{"formula": "c-BN", "case": "N monovacancy", "xc": "HSE06", "remark": "v_N can rearrange into a lower defect", "net spin moment (charge +3) [μB]": 0, "net spin moment (charge +2) [μB]": 1, "net spin moment (charge +1) [μB]": 0, "net spin moment (charge 0) [μB]": 1, "net spin moment (charge -1) [μB]": 0}
{"formula": "Si", "case": "Na-Ge pair (Na_{i}–Ge_{Si})", "xc": "HSE06", "net spin moment (charge +1) [μB]": 0}
{"formula": "hexagonal La2O3", "sg": "P-3m1", "case": "Ge on La's site next to Ge on La's site", "xc": "HSE06", "net spin moment (charge +2) [μB]": 0, "net spin moment (charge 0) [μB]": 0, "net spin moment (charge -2) [μB]": 0}
{"formula": "MgO", "case": "B-Al pair (B_{Mg}–Al_{Mg})", "xc": "HSE06", "remark": "Al_Mg–B_Mg(-3) can rearrange into a lower defect; Al_Mg–B_Mg(-3) has rearranged away from the named sites; the host may rearrange around Al_Mg–B_Mg(-3); some electrons of Al_Mg–B_Mg(-3) may be the host's own; Al_Mg–B_Mg can rearrange into a lower defect", "net spin moment (charge -3) [μB]": 1}
{"formula": "HfO4Zr", "sg": "Pc, monoclinic", "case": "Sr-La pair (Sr_{Hf}–La_{Hf}), alloy in an ordered configuration", "xc": "HSE06", "remark": "the host may rearrange around La_Hf–Sr_Hf(+1)", "net spin moment (charge +1) [μB]": 2}
{"formula": "zinc-blende CdTe", "sg": "F-43m", "case": "Cl on Te's site next to a vacancy of Te", "xc": "HSE06", "net spin moment (charge +3) [μB]": 0}
{"formula": "CuAu-I ordered As2GaIn", "sg": "P-4m2, tetragonal", "case": "Zn-Si pair (Zn_{Ga}–Si_{Ga}), alloy in an ordered configuration", "xc": "HSE06", "net spin moment (charge 0) [μB]": 0}
{"formula": "zinc-blende GeSi", "case": "F-vacancy pair (F_{i}–V_{Si}), alloy in an ordered configuration", "xc": "HSE06", "remark": "v_Si–F_i(-1) can rearrange into a lower defect; another spin is within 0.1 eV", "net spin moment (charge -1) [μB]": 2}
{"formula": "diamond (C)", "case": "substitutional Ge impurity", "xc": "HSE06", "net spin moment (charge 0) [μB]": 0}
{"formula": "wurtzite BeO", "sg": "P63mc, hexagonal", "case": "Li replacing Be", "xc": "HSE06", "net spin moment (charge +1) [μB]": 2, "net spin moment (charge 0) [μB]": 1, "net spin moment (charge -1) [μB]": 0}
{"formula": "monoclinic O2Zr", "sg": "P21/c, monoclinic", "case": "Y-N pair (Y_{Zr}–N_{O})", "xc": "HSE06", "remark": "N_O–Y_Zr(+6) has rearranged away from the named sites; the host may rearrange around N_O–Y_Zr(+6); N_O–Y_Zr(+6) may not be converged", "net spin moment (charge +6) [μB]": 0}
{"formula": "zircon (O4SiZr)", "case": "N-Al pair (N_{O}–Al_{Si})", "xc": "HSE06", "remark": "Al_Si–N_O(+6) has rearranged away from the named sites; Al_Si–N_O(+6) may not be converged", "net spin moment (charge +6) [μB]": 0}
{"formula": "hexagonal GeO2", "case": "vacancy-Si pair (V_{Ge}–Si_{Ge})", "xc": "HSE06", "remark": "the host may rearrange around Si_Ge–v_Ge(-2); Si_Ge–v_Ge can rearrange into a lower defect", "net spin moment (charge -2) [μB]": 0}
{"formula": "OZn", "case": "Zn monovacancy", "xc": "HSE06", "net spin moment (charge +1) [μB]": 3, "net spin moment (charge 0) [μB]": 2, "net spin moment (charge -1) [μB]": 1, "net spin moment (charge -2) [μB]": 0}